Calculated properties

formula & symmetry & method & wavelength of the reflectance dip [nm] & reflectance at the dip minimum [%] \\
\hline
Bi2Ta3Se6 & P63/mcm & r2SCAN+rVV10 & 480 & 34 \\
cubic MoCr₄Ga & F4̄3m, No. 216 & r2SCAN & 610 & 58 \\